{"compound": "Zn6AlBi intermetallic", "space_group": "R-3m", "method": "PET-OMAD-S (machine-learned potential)", "unit-cell volume (hexagonal axes, Z = 3) [Å³]": 419.2}
{"compound": "AuCu3-type Ga3Lu", "method": "r²SCAN", "volume of the unit cell (4 atoms) [Å³]": 72.16}
{"compound": "Al3In2As3Sb2", "space_group": "Imm2", "method": "HSE06", "conventional cell volume [Å³]": 548.4, "number of formula units Z": 2}
{"compound": "Ti4GeN2O", "space_group": "Amm2", "method": "HSEsol", "unit cell volume (Z = 2) [Å³]": 174.0, "volume per atom [Å³]": 10.87}
{"compound": "ZrTi intermetallic", "space_group": "Pmmn", "method": "r²SCAN", "cell volume V [Å³]": 82.32, "number of atoms in the cell": 4}
{"compound": "rock-salt KH", "method": "SCAN", "unit cell volume (Z = 4) [Å³]": 178.0}
{"compound": "BaTi2Se5", "space_group": "P-1", "method": "r²SCAN", "unit cell volume (Z = 2) [Å³]": 454.9}
{"compound": "fcc Pb", "method": "AM05", "unit cell volume (4 atoms) [Å³]": 120.9}